Computed values

We ran r2SCAN with spin–orbit coupling on Y2Fe3Co [R-3m] and found that its μ_orb of Co (spins ∥ c) is 0.069 Bohr magnetons, its Y orbital moment for magnetization along the a axis is -0.006 Bohr magnetons and its Co orbital moment for magnetization along the a axis is 0.067 Bohr magnetons.